{"compound": "MgSn2O3", "space_group": "Pnma", "system": "n-type conduction", "method": "r²SCAN with spin–orbit coupling", "thermoelectric power at 600 K and a carrier density of 1e+18 cm⁻³ [μV K⁻¹]": -544, "thermoelectric power at 600 K and a carrier density of 1e+19 cm⁻³ [μV K⁻¹]": -348, "thermoelectric power at 600 K and a carrier density of 1e+20 cm⁻³ [μV K⁻¹]": -173, "thermoelectric power at 600 K and a carrier density of 1e+21 cm⁻³ [μV K⁻¹]": -81}
{"compound": "Mg2CdZnS4", "space_group": "I-42m", "system": "n-type conduction", "method": "r²SCAN with spin–orbit coupling", "thermoelectric power at 600 K and a carrier density of 1e+18 cm⁻³ [μV K⁻¹]": -400, "thermoelectric power at 600 K and a carrier density of 1e+19 cm⁻³ [μV K⁻¹]": -211, "thermoelectric power at 600 K and a carrier density of 1e+20 cm⁻³ [μV K⁻¹]": -70}
{"compound": "MgHgSi2P4", "space_group": "I-4", "system": "electrons", "method": "HSE06 with spin–orbit coupling", "thermoelectric power at 600 K and a carrier density of 1e+18 cm⁻³ [μV K⁻¹]": -523, "thermoelectric power at 600 K and a carrier density of 1e+19 cm⁻³ [μV K⁻¹]": -329, "thermoelectric power at 600 K and a carrier density of 1e+20 cm⁻³ [μV K⁻¹]": -174, "thermoelectric power at 600 K and a carrier density of 1e+21 cm⁻³ [μV K⁻¹]": -82}
{"compound": "ZnSnAsP", "space_group": "R3m", "system": "hole carriers", "method": "r²SCAN with spin–orbit coupling", "remark": "The undoped crystal's own electrons and holes change the coefficient by 10 μV/K or more up to 10¹⁹ per cm³ at 600 K and up to 10¹⁹ at 900 K, and the second set's often at heavier doping and lower temperature too. Those values, of which some even have their sign reversed, hang on the gap, and on giving electrons and holes the same relaxation time. r2SCAN usually makes a gap too narrow. HSE06 gives these bands a gap of 0.57 eV", "thermoelectric power at 600 K and a carrier density of 1e+18 cm⁻³ [μV K⁻¹]": -20, "thermoelectric power at 600 K and a carrier density of 1e+19 cm⁻³ [μV K⁻¹]": 331, "thermoelectric power at 600 K and a carrier density of 1e+20 cm⁻³ [μV K⁻¹]": 190, "thermoelectric power at 600 K and a carrier density of 1e+21 cm⁻³ [μV K⁻¹]": 58}
{"compound": "Bi3InS6", "space_group": "R3m", "system": "n-type conduction", "method": "HSE06 with spin–orbit coupling", "thermoelectric power at 600 K and a carrier density of 1e+18 cm⁻³ [μV K⁻¹]": -441, "thermoelectric power at 600 K and a carrier density of 1e+19 cm⁻³ [μV K⁻¹]": -245, "thermoelectric power at 600 K and a carrier density of 1e+20 cm⁻³ [μV K⁻¹]": -74}
{"compound": "SrMgCr2O8", "space_group": "P-3m1", "system": "hole carriers", "method": "HSE06 with spin–orbit coupling", "thermoelectric power at 600 K and a carrier density of 1e+18 cm⁻³ [μV K⁻¹]": 704, "thermoelectric power at 600 K and a carrier density of 1e+19 cm⁻³ [μV K⁻¹]": 506, "thermoelectric power at 600 K and a carrier density of 1e+20 cm⁻³ [μV K⁻¹]": 308, "thermoelectric power at 600 K and a carrier density of 1e+21 cm⁻³ [μV K⁻¹]": 127}
{"compound": "Ga2Se2S", "space_group": "Cc", "system": "electrons", "method": "r²SCAN with spin–orbit coupling", "thermoelectric power at 600 K and a carrier density of 1e+18 cm⁻³ [μV K⁻¹]": -396, "thermoelectric power at 600 K and a carrier density of 1e+19 cm⁻³ [μV K⁻¹]": -207, "thermoelectric power at 600 K and a carrier density of 1e+20 cm⁻³ [μV K⁻¹]": -76}
{"compound": "La4PdO7", "space_group": "C2/m", "system": "electrons", "method": "HSE06 with spin–orbit coupling", "thermoelectric power at 600 K and a carrier density of 1e+18 cm⁻³ [μV K⁻¹]": -625, "thermoelectric power at 600 K and a carrier density of 1e+19 cm⁻³ [μV K⁻¹]": -427, "thermoelectric power at 600 K and a carrier density of 1e+20 cm⁻³ [μV K⁻¹]": -233, "thermoelectric power at 600 K and a carrier density of 1e+21 cm⁻³ [μV K⁻¹]": -61}
{"compound": "Ba2La2ZnW2O12", "space_group": "R-3", "system": "holes", "method": "HSE06 with spin–orbit coupling", "thermoelectric power at 600 K and a carrier density of 1e+18 cm⁻³ [μV K⁻¹]": 794, "thermoelectric power at 600 K and a carrier density of 1e+19 cm⁻³ [μV K⁻¹]": 595, "thermoelectric power at 600 K and a carrier density of 1e+20 cm⁻³ [μV K⁻¹]": 397, "thermoelectric power at 600 K and a carrier density of 1e+21 cm⁻³ [μV K⁻¹]": 201}
{"compound": "LaTa3O9", "space_group": "Pnma", "system": "electrons", "method": "r²SCAN with spin–orbit coupling", "thermoelectric power at 600 K and a carrier density of 1e+18 cm⁻³ [μV K⁻¹]": -725, "thermoelectric power at 600 K and a carrier density of 1e+19 cm⁻³ [μV K⁻¹]": -527, "thermoelectric power at 600 K and a carrier density of 1e+20 cm⁻³ [μV K⁻¹]": -328, "thermoelectric power at 600 K and a carrier density of 1e+21 cm⁻³ [μV K⁻¹]": -127}
{"compound": "BaNbO2N", "space_group": "P4mm", "system": "electrons", "method": "r²SCAN with spin–orbit coupling", "thermoelectric power at 600 K and a carrier density of 1e+18 cm⁻³ [μV K⁻¹]": -600, "thermoelectric power at 600 K and a carrier density of 1e+19 cm⁻³ [μV K⁻¹]": -403, "thermoelectric power at 600 K and a carrier density of 1e+20 cm⁻³ [μV K⁻¹]": -212, "thermoelectric power at 600 K and a carrier density of 1e+21 cm⁻³ [μV K⁻¹]": -52}
{"compound": "SnS2", "space_group": "R-3m", "system": "electrons", "method": "HSE06 with spin–orbit coupling", "thermoelectric power at 600 K and a carrier density of 1e+18 cm⁻³ [μV K⁻¹]": -644, "thermoelectric power at 600 K and a carrier density of 1e+19 cm⁻³ [μV K⁻¹]": -446, "thermoelectric power at 600 K and a carrier density of 1e+20 cm⁻³ [μV K⁻¹]": -252, "thermoelectric power at 600 K and a carrier density of 1e+21 cm⁻³ [μV K⁻¹]": -86}
{"compound": "AlGeO3", "space_group": "P-31m", "system": "holes", "method": "HSE06 with spin–orbit coupling", "thermoelectric power at 600 K and a carrier density of 1e+18 cm⁻³ [μV K⁻¹]": 583, "thermoelectric power at 600 K and a carrier density of 1e+19 cm⁻³ [μV K⁻¹]": 386, "thermoelectric power at 600 K and a carrier density of 1e+20 cm⁻³ [μV K⁻¹]": 203, "thermoelectric power at 600 K and a carrier density of 1e+21 cm⁻³ [μV K⁻¹]": 101}
{"compound": "Na5Y4Si4O16F", "space_group": "I-4", "system": "hole carriers", "method": "r²SCAN with spin–orbit coupling", "remark": "The holes are so heavy that they may hop rather than move in bands, which the calculation assumes", "thermoelectric power at 600 K and a carrier density of 1e+18 cm⁻³ [μV K⁻¹]": 842, "thermoelectric power at 600 K and a carrier density of 1e+19 cm⁻³ [μV K⁻¹]": 643, "thermoelectric power at 600 K and a carrier density of 1e+20 cm⁻³ [μV K⁻¹]": 445, "thermoelectric power at 600 K and a carrier density of 1e+21 cm⁻³ [μV K⁻¹]": 248}
{"compound": "MgHgSe2", "space_group": "Cm", "system": "hole carriers", "method": "r²SCAN with spin–orbit coupling", "remark": "The undoped crystal's own electrons and holes change the coefficient by 10 μV/K or more up to 10¹⁸ per cm³ at 900 K, and the second set's often at heavier doping and lower temperature too. Those values hang on the gap, and on giving electrons and holes the same relaxation time. r2SCAN usually makes a gap too narrow. HSE06 gives these bands a gap of 1.43 eV", "thermoelectric power at 600 K and a carrier density of 1e+18 cm⁻³ [μV K⁻¹]": 623, "thermoelectric power at 600 K and a carrier density of 1e+19 cm⁻³ [μV K⁻¹]": 426, "thermoelectric power at 600 K and a carrier density of 1e+20 cm⁻³ [μV K⁻¹]": 243, "thermoelectric power at 600 K and a carrier density of 1e+21 cm⁻³ [μV K⁻¹]": 103}
{"compound": "Ca3Ga2Ge4O14", "space_group": "C2", "system": "n-type conduction", "method": "r²SCAN with spin–orbit coupling", "thermoelectric power at 600 K and a carrier density of 1e+18 cm⁻³ [μV K⁻¹]": -463, "thermoelectric power at 600 K and a carrier density of 1e+19 cm⁻³ [μV K⁻¹]": -268, "thermoelectric power at 600 K and a carrier density of 1e+20 cm⁻³ [μV K⁻¹]": -103}
{"compound": "TlBe2F5", "space_group": "C2/c", "system": "n-type conduction", "method": "HSE06 with spin–orbit coupling", "thermoelectric power at 600 K and a carrier density of 1e+18 cm⁻³ [μV K⁻¹]": -561, "thermoelectric power at 600 K and a carrier density of 1e+19 cm⁻³ [μV K⁻¹]": -364, "thermoelectric power at 600 K and a carrier density of 1e+20 cm⁻³ [μV K⁻¹]": -177}
{"compound": "SiTe", "space_group": "Cmc21", "system": "n-type conduction", "method": "HSE06 with spin–orbit coupling", "thermoelectric power at 600 K and a carrier density of 1e+18 cm⁻³ [μV K⁻¹]": -506, "thermoelectric power at 600 K and a carrier density of 1e+19 cm⁻³ [μV K⁻¹]": -310, "thermoelectric power at 600 K and a carrier density of 1e+20 cm⁻³ [μV K⁻¹]": -130, "thermoelectric power at 600 K and a carrier density of 1e+21 cm⁻³ [μV K⁻¹]": -57}
{"compound": "MgCdTe2", "space_group": "Pmc21", "system": "hole carriers", "method": "r²SCAN with spin–orbit coupling", "thermoelectric power at 600 K and a carrier density of 1e+18 cm⁻³ [μV K⁻¹]": 610, "thermoelectric power at 600 K and a carrier density of 1e+19 cm⁻³ [μV K⁻¹]": 413, "thermoelectric power at 600 K and a carrier density of 1e+20 cm⁻³ [μV K⁻¹]": 223, "thermoelectric power at 600 K and a carrier density of 1e+21 cm⁻³ [μV K⁻¹]": 73}
{"compound": "HgCd2Se3", "space_group": "Cc", "system": "n-type conduction", "method": "r²SCAN with spin–orbit coupling", "remark": "The undoped crystal's own electrons and holes change the coefficient by 10 μV/K or more up to 10¹⁸ per cm³ at 900 K, and the second set's often at heavier doping and lower temperature too. Those values hang on the gap, and on giving electrons and holes the same relaxation time. r2SCAN usually makes a gap too narrow. HSE06 gives these bands a gap of 0.81 eV", "thermoelectric power at 600 K and a carrier density of 1e+18 cm⁻³ [μV K⁻¹]": -220, "thermoelectric power at 600 K and a carrier density of 1e+19 cm⁻³ [μV K⁻¹]": -92}
{"compound": "Cs2SnI6", "space_group": "Fm-3m", "system": "hole carriers", "method": "r²SCAN with spin–orbit coupling", "remark": "The undoped crystal's own electrons and holes change the coefficient by 10 μV/K or more up to 10¹⁸ per cm³ at 300 K, up to 10¹⁹ at 600 K and up to 10²⁰ at 900 K, and the second set's often at heavier doping and lower temperature too. Those values, of which some even have their sign reversed, hang on the gap, and on giving electrons and holes the same relaxation time. r2SCAN usually makes a gap too narrow. HSE06 gives these bands a gap of 0.64 eV", "thermoelectric power at 600 K and a carrier density of 1e+18 cm⁻³ [μV K⁻¹]": -96, "thermoelectric power at 600 K and a carrier density of 1e+19 cm⁻³ [μV K⁻¹]": 119, "thermoelectric power at 600 K and a carrier density of 1e+20 cm⁻³ [μV K⁻¹]": 256, "thermoelectric power at 600 K and a carrier density of 1e+21 cm⁻³ [μV K⁻¹]": 113}
{"compound": "TbTaO4", "space_group": "P2/c", "system": "hole carriers", "method": "HSE06", "thermoelectric power at 600 K and a carrier density of 1e+18 cm⁻³ [μV K⁻¹]": 715, "thermoelectric power at 600 K and a carrier density of 1e+19 cm⁻³ [μV K⁻¹]": 517, "thermoelectric power at 600 K and a carrier density of 1e+20 cm⁻³ [μV K⁻¹]": 324, "thermoelectric power at 600 K and a carrier density of 1e+21 cm⁻³ [μV K⁻¹]": 161}
{"compound": "Ag3SF", "space_group": "R3", "system": "electrons", "method": "r²SCAN with spin–orbit coupling", "remark": "The undoped crystal's own electrons and holes change the coefficient by 10 μV/K or more up to 10¹⁹ per cm³ at 900 K, and the second set's often at heavier doping and lower temperature too. Those values hang on the gap, and on giving electrons and holes the same relaxation time. r2SCAN usually makes a gap too narrow. HSE06 gives these bands a gap of 1.43 eV", "thermoelectric power at 600 K and a carrier density of 1e+18 cm⁻³ [μV K⁻¹]": -429, "thermoelectric power at 600 K and a carrier density of 1e+19 cm⁻³ [μV K⁻¹]": -243, "thermoelectric power at 600 K and a carrier density of 1e+20 cm⁻³ [μV K⁻¹]": -91}
{"compound": "LaMg2TaN4", "space_group": "Pmn21", "system": "hole carriers", "method": "r²SCAN with spin–orbit coupling", "thermoelectric power at 600 K and a carrier density of 1e+18 cm⁻³ [μV K⁻¹]": 731, "thermoelectric power at 600 K and a carrier density of 1e+19 cm⁻³ [μV K⁻¹]": 532, "thermoelectric power at 600 K and a carrier density of 1e+20 cm⁻³ [μV K⁻¹]": 336, "thermoelectric power at 600 K and a carrier density of 1e+21 cm⁻³ [μV K⁻¹]": 154}